DFT results

Al₄GaP₅ (space group Imm2, no. 44) by r²SCAN + spin-orbit coupling => Seebeck coefficient Sa of the undoped material at 900 K -203 μV K⁻¹, thermopower S (undoped, b direction, 900 K) -310 μV K⁻¹, c-axis Seebeck coefficient αc (undoped, T = 900 K) -278 μV K⁻¹
InSb₂Te₄ (space group R3̄m, no. 166) by r²SCAN+rVV10 => E_exf per unit area 21.8 meV Å⁻², exfoliation energy excluding the vdW contribution 6.36 meV Å⁻²
Ga₂AgLiPo₄ (space group I4̄, no. 82) by HSE06+D3 => E_f -0.28 eV per atom
wurtzite-stannite SnHgAg₂S₄, p-type transport by r²SCAN + spin-orbit coupling (remark: The undoped crystal's own electrons and holes change the coefficient by 10 μV/K or more up to 10¹⁹ per cm³ at 600 K and up to 10¹⁹ at 900 K, and the second set's often at heavier doping and lower temperature too. Those values, of which some even have their sign reversed, hang on the gap, and on giving electrons and holes the same relaxation time. r2SCAN usually makes a gap too narrow. HSE06 gives these bands a gap of 1.04 eV) => thermoelectric power (TEP) at 600 K with doping of 1e+18 per cubic centimetre 44 μV K⁻¹, thermoelectric power (TEP) at 600 K with doping of 1e+19 per cubic centimetre 401 μV K⁻¹, thermoelectric power (TEP) at 600 K with doping of 1e+20 per cubic centimetre 236 μV K⁻¹, thermoelectric power (TEP) at 600 K with doping of 1e+21 per cubic centimetre 120 μV K⁻¹
potassium trivanadate (KV₃O₈) (space group P2₁/m, no. 11) by DFT (r2SCAN) => average volume per atom 13.3 Å3/atom
ZrSe₅ (space group Cmcm, no. 63), [001] axis strained uniaxially by -0.8% by r²SCAN+D3(BJ)-ATM => total energy per atom referenced to zero strain 0.379 meV/atom, σ (uniaxial, tension positive) -0.588 GPa
Pu₂YI₆ (space group C2/m, no. 12) by r²SCAN+rVV10 => E_f -1.40 eV per atom
GaCdON (space group Pca2₁, no. 29) by hybrid DFT (HSE06) => theoretical direct gap Eg^dir 1.65 eV
Nb₄AlC₃(0001) [P6₃/mmc]/MoS₂(0001) [R3m] Schottky contact by r²SCAN+rVV10 with HSE06 band edges (remark: this method failed a lab check: a barrier's change between two metals on one substrate) => Schottky barrier to the conduction band 0.55 eV, Schottky barrier to the valence band 0.86 eV
FeMn₂BaSi₂O₉ (space group C2, no. 5) by r²SCAN+U => Weiss temperature -130 K
Al₂CuLi₂ (space group R3̄m, no. 166) by DFT (r2SCAN) => theoretical bandgap 0.00 eV
MnBi₂CaO₆ (space group R3, no. 146) by r²SCAN+U => modulus of rigidity (G) 21.4 GPa, modulus of elasticity 59.8 GPa, Poisson's ratio ν 0.40, volumetric mass density 7.54 g/cm^3, bulk modulus −V(∂P/∂V) 94.6 GPa, elastic anisotropy (universal index) 14